Simulation summary

formula; space group; system; functional; remark; result
TiPbLiF6; Cc, no. 9; -; r²SCAN+U shifted to the HSE06 gap; -; "threshold energy for direct absorption of 1 per micrometer 3.36 eV; calculated absorption onset relative to the band gap 0.07 eV; threshold energy for direct absorption of 10 per micrometer 6.67 eV; α_dir(589 nm) 0.00 per μm; ideal solar cell efficiency for a 0.5 μm thick absorber with direct absorption only 0.6 %"
Al2Ga5N7; Imm2, no. 44; Imm2 order with 29% unlike pairs; SOGGA; doubtful: it includes the strain energy of another functional's geometry; formation energy -0.85 eV atom⁻¹
SnZnCu2SeS3; P1, no. 1; manganese atom occupying a tin lattice site (Mn(Sn)), in the growth that favours it most; r²SCAN with HSE06 band edges; further charges may be stable; "ΔEf(q = -2) with the Fermi energy at the VBM 2.39 eV; ΔEf(q = -3) with the Fermi energy at the VBM 4.47 eV"
GaRh2Sc; P4/mmm, no. 123; -; r2SCAN; -; "avg. Bader charge (Sc) 1.58 e; avg. Bader charge (Rh) -0.94 e; avg. Bader charge (Ga) 0.30 e"